crystal & symmetry & system & functional & isomer shift against NpAl2 (Np) [mm/s] \\
\hline
rubidium yttrium neptunium telluride (Rb3Y2NpTe6) & C2/m, monoclinic & 237Np Mössbauer spectrum & r2SCAN+rVV10 & 25 \\